In experiments on Na (Im-3m), the transverse speed of sound is 1620 m/s (at 12 MHz). Within MS2, Na (space group Im-3m) is found to have a transverse sound velocity of 1.54 km/s.